formula  space group  theory  N(E) within ~0.2 eV of E$_{F}$ [states/eV per atom]
ZrAu$_{4}$  I4/m  r2SCAN+SOC  0.355